{"formula": "Ca2MgPAs", "sg": "Cmc21", "case": "+2.4% biaxial strain in the (010) plane", "xc": "r2SCAN", "lowest q = 0 optical phonon frequency ν_opt (minus sign if imaginary) [cm^-1]": 95.33, "direction-averaged optical dielectric constant": 7.415, "mean long-wavelength refractive index": 2.723}
{"formula": "Sc3InYN5", "sg": "Imm2", "xc": "r2SCAN", "lowest q = 0 optical phonon frequency ν_opt (minus sign if imaginary) [cm^-1]": 104.1}
{"formula": "SnSeTe", "sg": "P-3m1", "case": "+1.5% biaxial strain in the (0001) plane", "xc": "rVV10", "lowest q = 0 optical phonon frequency ν_opt (minus sign if imaginary) [cm^-1]": 34.09}
{"formula": "Ti4WNi3", "sg": "P4/mmm", "xc": "EAM (force field)", "remark": "doubtful: it relaxed to a cell whose proportions differ from the given one's by over 8%", "lowest q = 0 optical phonon frequency ν_opt (minus sign if imaginary) [cm^-1]": 82.15}
{"formula": "Mo2Ru2CoIrSi6", "sg": "Fmm2", "case": "+1.2% shear strain between [010] and [001]", "xc": "PBEsol", "lowest q = 0 optical phonon frequency ν_opt (minus sign if imaginary) [cm^-1]": 118.2}
{"formula": "Zr2Se", "sg": "P-3m1", "xc": "r2SCAN", "lowest q = 0 optical phonon frequency ν_opt (minus sign if imaginary) [cm^-1]": 133.3}
{"formula": "Li2CdSn", "sg": "F-43m", "xc": "PET-MAD-S 1.6 (machine-learned potential)", "lowest q = 0 optical phonon frequency ν_opt (minus sign if imaginary) [cm^-1]": 123.6}
{"formula": "Zr2PdSi2", "sg": "Immm", "xc": "MACE-MPA-0 (machine-learned potential)", "lowest q = 0 optical phonon frequency ν_opt (minus sign if imaginary) [cm^-1]": 109.7}
{"formula": "RbAgSiH6", "sg": "P312", "xc": "r2SCAN", "lowest q = 0 optical phonon frequency ν_opt (minus sign if imaginary) [cm^-1]": -74.16}
{"formula": "CaNi3ZnAl", "sg": "P2/m", "xc": "PET-OMat-S (machine-learned potential)", "lowest q = 0 optical phonon frequency ν_opt (minus sign if imaginary) [cm^-1]": 117.8}
{"formula": "CaIn2O4", "sg": "Cmcm", "xc": "r2SCAN", "lowest q = 0 optical phonon frequency ν_opt (minus sign if imaginary) [cm^-1]": 54.38, "Tr(κL)/3 at 300 K [W/mK]": 7.184, "directionally averaged lattice thermal conductivity at 300 K without isotope scattering [W/mK]": 7.205}
{"formula": "MgIn2HfO6", "sg": "R3", "case": "-3% uniaxial strain along [11-20]", "xc": "SevenNet-l3i5 (machine-learned potential)", "lowest q = 0 optical phonon frequency ν_opt (minus sign if imaginary) [cm^-1]": 115.5}